Computed values

barium monogermanide (space group Cmcm), holes by r²SCAN + spin-orbit coupling (remark: The undoped crystal's own electrons and holes change the coefficient by 10 μV/K or more up to 10²⁰ per cm³ at 300 K, up to 10²¹ at 600 K and up to 10²¹ at 900 K, and the second set's often at heavier doping and lower temperature too. Those values, of which some even have their sign reversed, hang on the overlap, and on giving electrons and holes the same relaxation time. r2SCAN can close a real gap. HSE06 gives these bands no gap) → 300 K Seebeck coefficient when doped to 1e+18 carriers per cubic centimeter -9 μV/K, 300 K Seebeck coefficient when doped to 1e+19 carriers per cubic centimeter -8 μV/K, 300 K Seebeck coefficient when doped to 1e+20 carriers per cubic centimeter -6 μV/K, 300 K Seebeck coefficient when doped to 1e+21 carriers per cubic centimeter 8 μV/K
samarium(III) arsenate (space group I4_1/amd), electron transport by r²SCAN + spin-orbit coupling → 300 K Seebeck coefficient when doped to 1e+18 carriers per cubic centimeter -396 μV/K, 300 K Seebeck coefficient when doped to 1e+19 carriers per cubic centimeter -206 μV/K, 300 K Seebeck coefficient when doped to 1e+20 carriers per cubic centimeter -66 μV/K
YSc3S6 (space group P2_1/m), holes by r²SCAN + spin-orbit coupling (remark: The undoped crystal's own electrons and holes change the coefficient by 10 μV/K or more up to 10¹⁸ per cm³ at 900 K, and the second set's often at heavier doping and lower temperature too. Those values hang on the gap, and on giving electrons and holes the same relaxation time. r2SCAN usually makes a gap too narrow. HSE06 gives these bands a gap of 1.55 eV) → 300 K Seebeck coefficient when doped to 1e+18 carriers per cubic centimeter 473 μV/K, 300 K Seebeck coefficient when doped to 1e+19 carriers per cubic centimeter 278 μV/K, 300 K Seebeck coefficient when doped to 1e+20 carriers per cubic centimeter 106 μV/K, 300 K Seebeck coefficient when doped to 1e+21 carriers per cubic centimeter 9 μV/K
Tm2O2S (space group P-3m1), holes by HSE06 → 300 K Seebeck coefficient when doped to 1e+18 carriers per cubic centimeter 617 μV/K, 300 K Seebeck coefficient when doped to 1e+19 carriers per cubic centimeter 419 μV/K, 300 K Seebeck coefficient when doped to 1e+20 carriers per cubic centimeter 226 μV/K, 300 K Seebeck coefficient when doped to 1e+21 carriers per cubic centimeter 57 μV/K
rubidium peroxide (space group Immm), electron transport by r²SCAN + spin-orbit coupling → 300 K Seebeck coefficient when doped to 1e+18 carriers per cubic centimeter -508 μV/K, 300 K Seebeck coefficient when doped to 1e+19 carriers per cubic centimeter -312 μV/K, 300 K Seebeck coefficient when doped to 1e+20 carriers per cubic centimeter -135 μV/K, 300 K Seebeck coefficient when doped to 1e+21 carriers per cubic centimeter -32 μV/K
AgMg2AlS4 (space group I-42m), holes by r²SCAN + spin-orbit coupling → 300 K Seebeck coefficient when doped to 1e+18 carriers per cubic centimeter 704 μV/K, 300 K Seebeck coefficient when doped to 1e+19 carriers per cubic centimeter 506 μV/K, 300 K Seebeck coefficient when doped to 1e+20 carriers per cubic centimeter 311 μV/K, 300 K Seebeck coefficient when doped to 1e+21 carriers per cubic centimeter 136 μV/K
RbAuF4 (space group I4/mcm), holes by HSE06 + spin-orbit coupling (remark: The holes are so heavy that they may hop rather than move in bands, which the calculation assumes) → 300 K Seebeck coefficient when doped to 1e+18 carriers per cubic centimeter 815 μV/K, 300 K Seebeck coefficient when doped to 1e+19 carriers per cubic centimeter 617 μV/K, 300 K Seebeck coefficient when doped to 1e+20 carriers per cubic centimeter 419 μV/K, 300 K Seebeck coefficient when doped to 1e+21 carriers per cubic centimeter 221 μV/K
Li2AlO(BO3) (space group P21/c), holes by HSE06 + spin-orbit coupling (remark: The holes are so heavy that they may hop rather than move in bands, which the calculation assumes) → 300 K Seebeck coefficient when doped to 1e+18 carriers per cubic centimeter 786 μV/K, 300 K Seebeck coefficient when doped to 1e+19 carriers per cubic centimeter 588 μV/K, 300 K Seebeck coefficient when doped to 1e+20 carriers per cubic centimeter 390 μV/K, 300 K Seebeck coefficient when doped to 1e+21 carriers per cubic centimeter 189 μV/K
MgGa2SiN4 (space group I-42m), electron transport by r²SCAN + spin-orbit coupling → 300 K Seebeck coefficient when doped to 1e+18 carriers per cubic centimeter -329 μV/K, 300 K Seebeck coefficient when doped to 1e+19 carriers per cubic centimeter -148 μV/K, 300 K Seebeck coefficient when doped to 1e+20 carriers per cubic centimeter -41 μV/K
ZnScF5 (space group C2/c), electrons by r²SCAN + spin-orbit coupling → 300 K Seebeck coefficient when doped to 1e+18 carriers per cubic centimeter -456 μV/K, 300 K Seebeck coefficient when doped to 1e+19 carriers per cubic centimeter -262 μV/K, 300 K Seebeck coefficient when doped to 1e+20 carriers per cubic centimeter -97 μV/K, 300 K Seebeck coefficient when doped to 1e+21 carriers per cubic centimeter -46 μV/K
LaBS3 (space group Pna21), holes by HSE06 + spin-orbit coupling → 300 K Seebeck coefficient when doped to 1e+18 carriers per cubic centimeter 724 μV/K, 300 K Seebeck coefficient when doped to 1e+19 carriers per cubic centimeter 526 μV/K, 300 K Seebeck coefficient when doped to 1e+20 carriers per cubic centimeter 330 μV/K, 300 K Seebeck coefficient when doped to 1e+21 carriers per cubic centimeter 144 μV/K
Ba2RhTeO6 (space group R-3m), holes by HSE06 + spin-orbit coupling → 300 K Seebeck coefficient when doped to 1e+18 carriers per cubic centimeter 439 μV/K, 300 K Seebeck coefficient when doped to 1e+19 carriers per cubic centimeter 248 μV/K, 300 K Seebeck coefficient when doped to 1e+20 carriers per cubic centimeter 83 μV/K
andalusite (Al2SiO5), electron transport by HSE06 + spin-orbit coupling → 300 K Seebeck coefficient when doped to 1e+18 carriers per cubic centimeter -393 μV/K, 300 K Seebeck coefficient when doped to 1e+19 carriers per cubic centimeter -203 μV/K, 300 K Seebeck coefficient when doped to 1e+20 carriers per cubic centimeter -63 μV/K
Tl2GeS3 (space group P-1), holes by r²SCAN + spin-orbit coupling → 300 K Seebeck coefficient when doped to 1e+18 carriers per cubic centimeter 561 μV/K, 300 K Seebeck coefficient when doped to 1e+19 carriers per cubic centimeter 364 μV/K, 300 K Seebeck coefficient when doped to 1e+20 carriers per cubic centimeter 184 μV/K, 300 K Seebeck coefficient when doped to 1e+21 carriers per cubic centimeter 58 μV/K
Sr3Zn2P4 (space group C2/m), electron transport by HSE06 + spin-orbit coupling → 300 K Seebeck coefficient when doped to 1e+18 carriers per cubic centimeter -472 μV/K, 300 K Seebeck coefficient when doped to 1e+19 carriers per cubic centimeter -296 μV/K, 300 K Seebeck coefficient when doped to 1e+20 carriers per cubic centimeter -111 μV/K, 300 K Seebeck coefficient when doped to 1e+21 carriers per cubic centimeter -14 μV/K
Zr2TiNi2Pd2As4 (space group Pm), holes by HSE06 + spin-orbit coupling → 300 K Seebeck coefficient when doped to 1e+18 carriers per cubic centimeter 2 μV/K, 300 K Seebeck coefficient when doped to 1e+19 carriers per cubic centimeter 3 μV/K, 300 K Seebeck coefficient when doped to 1e+20 carriers per cubic centimeter 10 μV/K, 300 K Seebeck coefficient when doped to 1e+21 carriers per cubic centimeter 29 μV/K